Crystal  Symmetry  Theory  Result
CuGaSi₂O₆  R3  DFT-PBEsol  volume of the unit cell (hexagonal axes, Z = 3) 267.5 Å³
RaBaReO₄  P4/nmm  DFT-r2SCAN  volume of the unit cell (Z = 2) 224.6 Å³; volume per atom 16.04 Å³
AgCuHgGeTe₄  Ama2  DFT-r2SCAN  volume of the unit cell (Z = 4) 979.7 Å³
C  Cmcm  DFT-r2SCAN  volume of the unit cell (24 atoms) 147.1 Å³